HSE06 predicts that the S_O-Si_Ga complex in β-Ga2O3 (C2/m, monoclinic) has a binding energy (positive if they attract) (S_O(+2) + Si_Ga(+1) → S_O–Si_Ga(+3)) of -1.22 eV and a binding energy (positive if they attract) (S_O(0) + Si_Ga(+1) → S_O–Si_Ga(+1)) of -0.49 eV.

r2SCAN gives the C_N-Si_N complex in β-N4Si3 (P6_3/m, hexagonal) (remark: the host may rearrange around C_N–Si_N(+2)) a binding energy (positive if they attract) (C_N(+1) + Si_N(+1) → C_N–Si_N(+2)) of 1.08 eV.

HSE06 gives Ga on Zr's site next to Mg on Zr's site in monoclinic ZrO2 (P21/c) (remark: the host may rearrange around Ga_Zr–Mg_Zr(0)) a binding energy (positive if they attract) (Ga_Zr(0) + Mg_Zr(0) → Ga_Zr–Mg_Zr(0)) of 1.04 eV.

HSE06 gives N on O's site next to interstitial H in hexagonal La2O3 (P-3m1) (remark: N_O–H_i(+5) may not be converged; N_O(+4) may not be converged) a binding energy (positive if they attract) (N_O(+4) + H_i(+1) → N_O–H_i(+5)) of -0.29 eV.

r2SCAN gives the O_As-O_As complex in zinc-blende AlAs (remark: the host may rearrange around O_As–O_As(0)) a binding energy (positive if they attract) (O_As(0) + O_As(0) → O_As–O_As(0)) of 1.58 eV.

r2SCAN gives the Te_Sb-V_Sb complex in zinc-blende GaSb (remark: Te_Sb–v_Sb(0) can rearrange into a lower defect; the host may rearrange around Te_Sb–v_Sb(0); Te_Sb–v_Sb can rearrange into a lower defect; v_Sb(-1) can rearrange into a lower defect; v_Sb can rearrange into a lower defect) a binding energy (positive if they attract) (Te_Sb(+1) + v_Sb(-1) → Te_Sb–v_Sb(0)) of 0.70 eV.

HSE06 predicts that the Mg_Hf-Sr_Hf complex in monoclinic HfO2 (P2_1/c, monoclinic) (remark: the host may rearrange around Mg_Hf–Sr_Hf(0); the host may rearrange around Sr_Hf(0)) has a binding energy (positive if they attract) (between neutral defects) of 1.31 eV.

HSE06 predicts that the B_Al-B_Al complex in wurtzite AlN has a binding energy (positive if they attract) (Fermi level at the valence band's top) of 0.14 eV, a binding energy (positive if they attract) (Fermi level at mid-gap) of -0.11 eV and a binding energy (positive if they attract) (between neutral defects) of -0.11 eV.